Computed values

crystal, symmetry, functional, result
Ti4CrMn5, P4/mmm, r²SCAN, site moments (Cr) -2.91 μB
NiPdIO6, P42nm, r²SCAN, site moments (Ni) 1.51 μB; site moments (Pd) -0.18 μB
Hf2MnSi2, P4/mbm, r²SCAN, site moments (Hf) -0.13 μB; site moments (Mn) 3.17 μB
VBO3, P21/m, r2SCAN+U, site moments (V) 1.57 μB
CeCo3B2, P6/mmm, r²SCAN, site moments (Ce) 0.54 μB
La6MnTe2, P-62m, r2SCAN+rVV10, site moments (Mn) 3.98 μB
Ti3Te, Pm-3n, r²SCAN, site moments (Ti) 0.32 μB
VMn2Co, P4/mmm, r²SCAN, site moments (V) -1.99 μB; site moments (Mn) 2.92 μB; site moments (Co) 1.71 μB
Sr3CoFe2O9, C2/m, r2SCAN+U, site moments (Co) 2.54 μB; site moments (Fe) 3.37 μB
Zr4Mn3Rh, Pmmm, r²SCAN, site moments (Rh) 0.23 μB
K3Y2CrSe6, C2/m, r2SCAN+rVV10, site moments (Cr) 3.02 μB
AlV2Te4, Fd-3m, r2SCAN+rVV10, site moments (Al) 0.05 μB; site moments (V) 2.40 μB; site moments (Te) -0.09 μB
AgV4S8, F-43m, r²SCAN, site moments (Ag) -0.09 μB; site moments (V) 1.35 μB
C22H22N4NiO4, P-1, r2SCAN+rVV10, site moments (Ni) 1.64 μB
Rb3Cu2FeCl9, P-3m1, r2SCAN+U, site moments (Cu) -0.26 μB; site moments (Fe) 3.99 μB
YCrGa5, P4/mmm, r²SCAN, site moments (Y) -0.04 μB; site moments (Cr) 2.84 μB